DFT results

K2NiBr2Cl2 (No. 69)
functional: r²SCAN+U+rVV10
distance to the convex hull: 131 meV per atom
density: 2.90 g/cm³

MgZrIrAl (F-43m)
functional: hybrid DFT (HSE06)
lowest zone-center optical phonon frequency (negative if imaginary): 153.1 cm-1

KAg2NbBr8 (No. 2)
functional: r²SCAN+rVV10 shifted to the HSE06 gap
calculated absorption edge offset above E_g: 0.01 eV
energy at which direct absorption first reaches 10 per micrometre: 1.32 eV
α_dir(589 nm): 19 per μm
limiting efficiency of a 0.5-micrometre-thick solar cell based on the direct absorption spectrum: 30.1 %

La2WO6 (No. 19)
functional: r²SCAN shifted to the HSE06 gap
energy at which direct absorption first reaches 1 per micrometre: 4.88 eV
calculated absorption edge offset above E_g: 0.03 eV
energy at which direct absorption first reaches 10 per micrometre: 5.29 eV
α_dir(589 nm): 0.00 per μm
limiting efficiency of a 0.5-micrometre-thick solar cell based on the direct absorption spectrum: 0.0 %